Simulation summary

Calculations on MoNpO4 (space group #65) with r2SCAN+U yield a site-resolved magnetic moment (Np) of 2.02 μB and a site-resolved magnetic moment (Mo) of 1.67 μB.

Calculations on Ba2Sr5Zn (space group Pbam) with DFT (r2SCAN) yield a site-resolved magnetic moment (Zn) of 0.09 μB.

Calculations on V3Ni2Ca3O12 (space group #122) with r2SCAN+U yield a site-resolved magnetic moment (Ni) of 1.67 μB.

With DFT (r2SCAN), we obtain for CuNi2Fe2 (space group #12) a site-resolved magnetic moment (Fe) of 2.98 μB, a site-resolved magnetic moment (Ni) of 0.74 μB and a site-resolved magnetic moment (Cu) of 0.07 μB.

With r2SCAN+U+rVV10, we obtain for Ag6CuCl12 (space group P-1) a site-resolved magnetic moment (Cu) of 0.55 μB.

With r2SCAN+rVV10, we obtain for VRhSe4 (space group #2) a site-resolved magnetic moment (Rh) of -0.04 μB and a site-resolved magnetic moment (V) of 1.12 μB.

With DFT (r2SCAN), we obtain for CrCuNaSe3 (space group #11) a site-resolved magnetic moment (Cu) of -0.09 μB and a site-resolved magnetic moment (Cr) of 2.85 μB.

With DFT (r2SCAN), we obtain for Co4Ni (space group I4/m) a site-resolved magnetic moment (Co) of 1.97 μB and a site-resolved magnetic moment (Ni) of 0.73 μB.

Calculations on VMn2Se6 (space group #12) with r2SCAN+rVV10 yield a site-resolved magnetic moment (Mn) of 3.24 μB and a site-resolved magnetic moment (V) of 1.50 μB.

With r2SCAN+rVV10, we obtain for InCe3K4S8 (space group #166) a site-resolved magnetic moment (Ce) of 0.95 μB.

Calculations on UAm3O7 (space group Cmcm) with r2SCAN+U yield a site-resolved magnetic moment (U) of 0.96 μB.

Calculations on RhCrCuSe4 (space group #74) with DFT (r2SCAN) yield a site-resolved magnetic moment (Cu) of -0.11 μB, a site-resolved magnetic moment (Cr) of 2.81 μB and a site-resolved magnetic moment (Rh) of -0.04 μB.

With r2SCAN+rVV10, we obtain for NpHgAgCl6 (space group #149) a site-resolved magnetic moment (Np) of 3.64 μB.

With DFT (r2SCAN), we obtain for Zr4EuSr3O12 (space group #6) a site-resolved magnetic moment (Eu) of 6.69 μB.

With DFT (r2SCAN), we obtain for Au5SrBa8 (space group #12) a site-resolved magnetic moment (Sr) of 0.07 μB.

With r2SCAN+U, we obtain for RbNiRhF6 (space group P312) a site-resolved magnetic moment (Ni) of 1.75 μB and a site-resolved magnetic moment (F) of 0.03 μB.

Calculations on Fe6Co2CaSr7O24 (space group #38) with r2SCAN+U yield a site-resolved magnetic moment (Co) of 2.59 μB.

Calculations on GaCo4Ge3 (space group #146) with DFT (r2SCAN) yield a site-resolved magnetic moment (Ga) of -0.03 μB.

Calculations on EuBa3Br4F4 (space group #99) with r2SCAN+rVV10 yield a site-resolved magnetic moment (Eu) of 6.80 μB.

With r2SCAN+rVV10, we obtain for TcRbH2Cl8 (space group #2) a site-resolved magnetic moment (Tc) of 1.48 μB.

With DFT (r2SCAN), we obtain for CrPaS4 (space group C2/c) a site-resolved magnetic moment (Cr) of 2.68 μB and a site-resolved magnetic moment (Pa) of 0.09 μB.

With r2SCAN+rVV10, we obtain for C16H16CuN4O8 (space group #2) a site-resolved magnetic moment (Cu) of 0.70 μB.

With DFT (r2SCAN), we obtain for CuRh6Ni5 (space group #71) a site-resolved magnetic moment (Cu) of 0.13 μB.

With r2SCAN+U, we obtain for CoAg2F6 (space group #136) a site-resolved magnetic moment (Ag) of -0.28 μB and a site-resolved magnetic moment (Co) of 3.04 μB.